DFT results

According to PBEsol, Ni$_{5}$Pd$_{4}$ (I4/mmm) has a current-weighted average electron MFP ⟨ℓ⟩ at 300 K of 65 nm and a conductivity spin polarization (σ$_{maj}$ − σ$_{min}$)/(σ$_{maj}$ + σ$_{min}$) of 83 %.
According to PBEsol, Fe13Si3 (Pm-3m) has a current-weighted average electron MFP ⟨ℓ⟩ at 300 K of 4.4 nm and a conductivity spin polarization (σ$_{maj}$ − σ$_{min}$)/(σ$_{maj}$ + σ$_{min}$) of 21 %.